Computed values

* BeB₂O₄ in R-3, #148: r2SCAN volume of the unit cell (hexagonal axes, 126 atoms) 893.3 Å³
* W-Pd-Zn compound WPd₁₂Zn₃ in P4/mmm, #123: r2SCAN unit cell volume (16 atoms) 234.1 Å³, volume per atom 14.63 Å³
* LiLa8Hf15Ir16 in P-4m2: PBEsol cell volume V 868.8 Å³, number of formula units Z 1
* Pt-Ni compound PtNi₅ in Cmmm, #65: MEAM (force field) volume of the conventional unit cell 139.4 Å³, number of atoms in the cell 12
* nickel zinc oxide (Ni₃ZnO₇) in R-3, #148: PET-MAD-S 1.6 (machine-learned potential) cell volume (hexagonal axes, 66 atoms) 661.8 Å³, volume per atom 10.03 Å³
* titanium molybdenum iridium silicide (TiMoIrSi₃) in Amm2, #38: PBEsol cell volume 167.7 Å³, number of formula units Z 2
* Ag-Cu-Al compound AgCuAl₂ in P-6m2, #187: PBE unit cell volume 61.70 Å³, number of formula units Z 1
* ordered HgS₀.₄Se₀.₂Te₀.₄ in C2/m, #12: MACE-MPA-0 (machine-learned potential) volume of the unit cell 520.2 Å³, number of atoms in the cell 20
* MgHg3S2Te2 in Amm2: HSE06 unit cell volume 477.4 Å³, number of formula units Z 2
* Ga₂SbAs in P3m1, #156: PBE cell volume 322.6 Å³, number of formula units Z 3
* GeB₂Se₅ in Pmmn, #59: r2SCAN+rVV10 cell volume V (48 atoms) 1071 Å³
* zirconium tantalum germanide (ZrTa₂Ge₃) in Pbcm, #57: r2SCAN cell volume 1248 Å³, number of formula units Z 12
* V-W-Fe-Ga compound V₂WFe₄Ga in Pmmm, #47: PBEsol conventional cell volume (Z = 1) 94.90 Å³
* copper magnesium aluminum telluride (CuMg₂AlTe₄) in Pmn2₁, #31: r2SCAN+rVV10 unit cell volume 482.7 Å³, number of formula units Z 2
* Y₄SeS₂ in R-3m, #166: vdW-DF3-opt1 unit cell volume (hexagonal axes) 492.5 Å³, number of formula units Z 3
* RbGeO in I4/mmm: r2SCAN+rVV10 volume of the unit cell 309.3 Å³, number of atoms in the cell 12
* Mn2I3Br3 in Pm: r2SCAN+U+rVV10 unit cell volume 254.2 Å³, number of formula units Z 1, volume per atom 31.78 Å³
* zinc indium titanium oxide (ZnIn₂TiO₆) in R3, #146: r2SCAN+rVV10 unit cell volume (hexagonal axes, Z = 3) 342.3 Å³, volume per atom 11.41 Å³
* lanthanum tin silicide (La₄Sn₅Si₂) in Pmm2, #25: r2SCAN volume of the conventional unit cell (11 atoms) 312.4 Å³, volume per atom 28.40 Å³
* rhodium phosphide (Rh₃P₂) in P-4m2, #115: r2SCAN unit-cell volume (5 atoms) 69.39 Å³
* lead osmium fluoride (PbOsF₆) in R-3m, #166: PBEsol unit cell volume (hexagonal axes) 327.6 Å³, number of atoms in the cell 24
* indium tin sulfide (In₂SnS) in I-42d, #122: LDA conventional cell volume 472.0 Å³, number of atoms in the cell 16
* SnGeSiS6 in Cc: PET-OMat-S (machine-learned potential) volume of the unit cell 929.0 Å³, number of formula units Z 4
* LiInGeO₄ in P4₁22, #91: r2SCAN+rVV10 cell volume V 300.7 Å³, number of formula units Z 4